Computed values

As4CdGa4S in No. 160 was studied in HSE06+D3, where its total magnetic moment per formula unit equals 0.00 μB.